DFT results

According to PBEsol, ordered CdS<sub>0.5</sub>Se<sub>0.5</sub> [P3m1] has a cell volume V (4 atoms) of 105.1 Å³ and a volume per atom of 26.27 Å³.